{"compound": "Ga4CsAs3Se2", "space_group": "P-4m2", "method": "r2SCAN", "volume of the conventional unit cell (Z = 1) [Å³]": 256.2}
{"compound": "GdMn4Al8", "space_group": "I4/mmm", "method": "r2SCAN", "volume of the conventional unit cell (Z = 2) [Å³]": 408.2}
{"compound": "VLa3Si6O18", "space_group": "P1", "method": "r2SCAN", "volume of the conventional unit cell (28 atoms) [Å³]": 384.2, "volume per atom [Å³]": 13.72}
{"compound": "GaY3N4", "space_group": "R-3m", "method": "SevenNet-0 (machine-learned potential)", "volume of the conventional unit cell (hexagonal axes) [Å³]": 324.9, "number of formula units Z": 3}
{"compound": "VBiO4", "space_group": "P2/c", "method": "PBE", "volume of the conventional unit cell [Å³]": 165.4, "number of atoms in the cell": 12, "volume per atom [Å³]": 13.78}
{"compound": "In2AlGaSe4", "space_group": "C2", "method": "PBEsol+D3", "remark": "doubtful: it relaxed to a cell whose proportions differ from the given one's by over 8%", "volume of the conventional unit cell [Å³]": 382.3, "number of formula units Z": 2}
{"compound": "Ti5ON4", "space_group": "I4/mmm", "method": "PBE", "volume of the conventional unit cell (20 atoms) [Å³]": 192.6, "volume per atom [Å³]": 9.630}
{"compound": "Pb2SSe", "space_group": "I-42d", "method": "B3LYP+SOC", "volume of the conventional unit cell [Å³]": 636.1, "number of formula units Z": 4, "volume per atom [Å³]": 39.76}
{"compound": "PbCaAg2Br6", "space_group": "R3", "method": "PBEsol", "volume of the conventional unit cell (hexagonal axes, 30 atoms) [Å³]": 885.8}
{"compound": "fluorite-type NiSi2", "method": "SevenNet-0 (machine-learned potential)", "volume of the conventional unit cell [Å³]": 160.8, "number of formula units Z": 4}
{"compound": "Ba2Ga2SnGeSb6", "space_group": "Pm", "method": "PET-OMat-S (machine-learned potential)", "volume of the conventional unit cell [Å³]": 395.0, "number of formula units Z": 1}
{"compound": "2H-GeSi", "method": "HSE06", "volume of the conventional unit cell (4 atoms) [Å³]": 85.48}
{"compound": "Mn3Ni2O8", "space_group": "C2/m", "method": "r²SCAN+U", "volume of the conventional unit cell [Å³]": 259.2, "number of formula units Z": 2}
{"compound": "Cu2ZrS3", "space_group": "C2/m", "method": "r2SCAN", "volume of the conventional unit cell (24 atoms) [Å³]": 451.9}
{"compound": "Al15GaC4O16", "space_group": "Pm", "method": "r2SCAN", "volume of the conventional unit cell (36 atoms) [Å³]": 448.9, "volume per atom [Å³]": 12.47}
{"compound": "TiV2HfO8", "space_group": "Cmm2", "method": "PET-OMat-S (machine-learned potential)", "volume of the conventional unit cell (24 atoms) [Å³]": 263.7}
{"compound": "CuCo4Y", "space_group": "P-3m1", "method": "r2SCAN", "volume of the conventional unit cell (12 atoms) [Å³]": 165.7}
{"compound": "BaRuPtO6", "space_group": "P312", "method": "r2SCAN", "volume of the conventional unit cell [Å³]": 135.8, "number of formula units Z": 1}
{"compound": "Zn3Cd3S2Se4", "space_group": "Cm", "method": "r2SCAN", "volume of the conventional unit cell (24 atoms) [Å³]": 589.3, "volume per atom [Å³]": 24.55}
{"compound": "Rh2Fe3", "space_group": "R-3m", "method": "r2SCAN", "volume of the conventional unit cell (hexagonal axes) [Å³]": 196.2, "number of atoms in the cell": 15}
{"compound": "ZrPb2O6", "space_group": "C222", "method": "MACE-MPA-0 (machine-learned potential)", "volume of the conventional unit cell [Å³]": 486.8, "number of atoms in the cell": 18}
{"compound": "In2SeBrCl3", "space_group": "Fmm2", "method": "MACE-MPA-0 (machine-learned potential)", "volume of the conventional unit cell (Z = 4) [Å³]": 933.2}
{"compound": "Al2MgO4 spinel", "method": "PBE+D3", "volume of the conventional unit cell (Z = 8) [Å³]": 533.7}
{"compound": "Nb2Co3Ir3", "space_group": "Fmmm", "method": "PBEsol", "volume of the conventional unit cell [Å³]": 424.0, "number of formula units Z": 4}
{"compound": "VHg2MnF10", "space_group": "P21/c", "method": "PBE+U", "volume of the conventional unit cell (Z = 2) [Å³]": 435.1}
{"compound": "Ru3Mo2", "space_group": "P-3m1", "method": "MACE-MPA-0 (machine-learned potential)", "volume of the conventional unit cell [Å³]": 147.1, "number of atoms in the cell": 10}
{"compound": "In3NSb2", "space_group": "P3m1", "method": "PET-MAD-S 1.6 (machine-learned potential)", "volume of the conventional unit cell (6 atoms) [Å³]": 166.7, "volume per atom [Å³]": 27.79}
{"compound": "Sr2ZrRuO6", "space_group": "I4/m", "method": "r2SCAN", "volume of the conventional unit cell (20 atoms) [Å³]": 260.9}
{"compound": "Ni5MgSc", "space_group": "R3", "method": "r2SCAN", "volume of the conventional unit cell (hexagonal axes, Z = 18) [Å³]": 1610}
{"compound": "Sn5Si", "space_group": "P-62m", "method": "PBEsol", "volume of the conventional unit cell [Å³]": 146.7, "number of atoms in the cell": 6}
{"compound": "SnNb2C MAX phase", "method": "PBE", "volume of the conventional unit cell (Z = 2) [Å³]": 129.6}
{"compound": "Nb2HfC3", "space_group": "P-3m1", "method": "PBEsol", "volume of the conventional unit cell [Å³]": 68.28, "number of atoms in the cell": 6}